Calculated properties

formula, space group, system, theory, result
LaAuGa3, Cmcm, -, r2SCAN, λ_dip (reflectance) 460 nm; reflectance R(λ_dip) 53 %
PtPd3P (platinum palladium phosphide), "C2/m, no. 12", -, r2SCAN, volume 15.1 A^3/atom
ScTaO4, P21/c, electrons, HSE06 + spin-orbit coupling, thermoelectric power at 600 K and a carrier density of 1e+18 cm⁻³ -613 μV K⁻¹; thermoelectric power at 600 K and a carrier density of 1e+19 cm⁻³ -415 μV K⁻¹; thermoelectric power at 600 K and a carrier density of 1e+20 cm⁻³ -225 μV K⁻¹; thermoelectric power at 600 K and a carrier density of 1e+21 cm⁻³ -62 μV K⁻¹
C24H12F8I2N6O2, "P-1, no. 2", -, r²SCAN+rVV10, "C 2p orbital occupancy per atom 2.5; carbon 2p band centre (filled states only, valence band top at zero) -5.47 eV; H 1s orbital occupancy per atom 0.6; hydrogen 1s band centre (filled states only, valence band top at zero) -6.31 eV; O 2p orbital occupancy per atom 4.5; oxygen 2p band centre (filled states only, valence band top at zero) -4.74 eV"